{"formula": "C28H36S2", "sg": "No. 2", "xc": "r2SCAN+rVV10", "me* at 3° from a [m_0]": 1.2, "me* (20° from [001]) [m_0]": 11, "electron effective mass at 11° from the normal to the ac plane [m_0]": 20}
{"formula": "Ba2O5S", "sg": "No. 12", "xc": "DFT (r2SCAN)", "conduction-band effective mass along b [m_0]": 0.52, "electron effective mass me* at 6° from the (001) normal [m_0]": 0.57, "me* at 6° from a [m_0]": 0.63}
{"formula": "Rb3SSe2", "sg": "No. 189", "xc": "r2SCAN+rVV10", "effective mass of conduction electrons within the a–b plane [m_0]": 2.1, "electron effective mass me* along the c direction [m_0]": 0.16}
{"formula": "C8H17NO8", "sg": "No. 2", "xc": "r2SCAN+rVV10", "electron effective mass along the a axis [m_0]": 3.1}
{"formula": "Ba3Ca2Ge2N6", "sg": "C2/c", "xc": "DFT (r2SCAN)", "electron effective mass me* at 5° from the (001) normal [m_0]": 0.36, "me* at 5° from a [m_0]": 0.42, "conduction-band effective mass along b [m_0]": 0.44}
{"formula": "CLiO7PTi", "sg": "No. 4", "xc": "DFT (r2SCAN)", "conduction-band effective mass along b [m_0]": 3.5, "electron effective mass along the a axis [m_0]": 9.2}
{"formula": "OsSi4As4", "sg": "P1", "xc": "DFT (r2SCAN)", "electron m* at 18° relative to [101] [m_0]": 0.30, "electron m* at 6° relative to [11−1] [m_0]": 0.52, "electron m* at 13° relative to [1−10] [m_0]": 0.73}
{"formula": "CdCsTe3Tm", "sg": "No. 63", "xc": "r2SCAN+rVV10", "electron effective mass along the a axis [m_0]": 0.21, "electron effective mass me* along the c direction [m_0]": 1.1, "conduction-band effective mass along b [m_0]": 3.5}
{"formula": "F6HgNaRb2", "sg": "No. 87", "xc": "DFT (r2SCAN)", "effective mass of conduction electrons within the a–b plane [m_0]": 3.1, "electron effective mass me* along the c direction [m_0]": 4.2}
{"formula": "C30H36S4", "sg": "No. 2", "xc": "r2SCAN+rVV10", "conduction-band effective mass along b [m_0]": 5.0, "effective mass of conduction electrons along a direction inclined 16° to the reciprocal lattice vector a* [m_0]": 11}
{"formula": "BaP", "sg": "No. 189", "xc": "r2SCAN+rVV10", "effective mass of conduction electrons within the a–b plane [m_0]": 0.87, "electron effective mass me* along the c direction [m_0]": 0.20}
{"formula": "Rb4HfO4", "sg": "P-1", "xc": "DFT (r2SCAN)", "electron m* at 26° relative to [10−1] [m_0]": 0.45, "electron effective mass at 19° from the normal to the ac plane [m_0]": 0.49, "electron m* at 9° relative to [101] [m_0]": 0.51}
{"formula": "CaH4O8P2", "sg": "No. 2", "xc": "DFT (r2SCAN)", "electron m* at 13° relative to [111] [m_0]": 0.52, "me* at 4° from a [m_0]": 0.56, "electron m* at 10° relative to [01−1] [m_0]": 0.58}
{"formula": "GaLa3Se7Zn", "sg": "No. 173", "xc": "r2SCAN+rVV10", "effective mass of conduction electrons within the a–b plane [m_0]": 0.78, "electron effective mass me* along the c direction [m_0]": 0.52}
{"formula": "LiNaSe", "sg": "No. 62", "xc": "DFT (r2SCAN)", "electron effective mass me* along the c direction [m_0]": 0.26, "electron effective mass along the a axis [m_0]": 0.27, "conduction-band effective mass along b [m_0]": 0.28}
{"formula": "B2MoO6Pb", "sg": "No. 148", "xc": "r2SCAN+U", "effective mass of conduction electrons within the a–b plane [m_0]": 1.9}
{"formula": "Br5CaCuK2", "sg": "No. 36", "xc": "r2SCAN+rVV10", "electron effective mass along the a axis [m_0]": 0.28, "electron effective mass me* along the c direction [m_0]": 0.36, "conduction-band effective mass along b [m_0]": 0.47}
{"formula": "Br2I4PaRb2", "sg": "No. 12", "xc": "r2SCAN+rVV10", "electron effective mass me* at 15° from the (001) normal [m_0]": 21, "conduction-band effective mass along b [m_0]": 45}
{"formula": "PaS4Tl4", "sg": "No. 12", "xc": "r2SCAN+rVV10", "conduction-band effective mass along b [m_0]": 0.70, "me* at 18° from a [m_0]": 1.2, "electron effective mass me* at 18° from the (001) normal [m_0]": 2.4}
{"formula": "K2TcI2Br4", "sg": "C2/m", "xc": "r2SCAN+rVV10", "conduction-band effective mass along b [m_0]": 2.5, "me* (6° from [001]) [m_0]": 2.9, "effective mass of conduction electrons along a direction inclined 6° to the reciprocal lattice vector a* [m_0]": 10}
{"formula": "Ba2TmAg5S6", "sg": "C2/m", "xc": "DFT (r2SCAN)", "conduction-band effective mass along b [m_0]": 0.33, "electron m* at 9° relative to [10−1] [m_0]": 0.55, "electron m* at 21° relative to [101] [m_0]": 1.3}
{"formula": "As2CaMgRa", "sg": "No. 36", "xc": "r2SCAN+rVV10", "electron effective mass along the a axis [m_0]": 0.18, "electron effective mass me* along the c direction [m_0]": 0.65, "conduction-band effective mass along b [m_0]": 0.91}
{"formula": "Ba5Bi2OTe", "sg": "No. 123", "xc": "r2SCAN+rVV10", "effective mass of conduction electrons within the a–b plane [m_0]": 0.20, "electron effective mass me* along the c direction [m_0]": 1.0}
{"formula": "C12H15N5O3", "sg": "No. 2", "xc": "r2SCAN+rVV10", "me* at 19° from b [m_0]": 2.5, "me* at 27° from a [m_0]": 12}
{"formula": "SrTmIO6", "sg": "P-31c", "xc": "DFT (r2SCAN)", "effective mass of conduction electrons within the a–b plane [m_0]": 0.63, "electron effective mass me* along the c direction [m_0]": 0.93}
{"formula": "Au3FrS2", "sg": "No. 164", "xc": "r2SCAN+rVV10", "effective mass of conduction electrons within the a–b plane [m_0]": 0.33, "electron effective mass me* along the c direction [m_0]": 0.39}
{"formula": "Tl3DyAs2O6", "sg": "P-3m1", "xc": "DFT (r2SCAN)", "effective mass of conduction electrons within the a–b plane [m_0]": 2.3, "electron effective mass me* along the c direction [m_0]": 3.5}
{"formula": "KPdPuS3", "sg": "Cmcm", "xc": "DFT (r2SCAN)", "electron effective mass along the a axis [m_0]": 3.2, "electron effective mass me* along the c direction [m_0]": 8.0}
{"formula": "ClF2NaPb", "sg": "No. 63", "xc": "DFT (r2SCAN)", "electron effective mass me* along the c direction [m_0]": 0.60, "electron effective mass along the a axis [m_0]": 0.79, "conduction-band effective mass along b [m_0]": 1.8}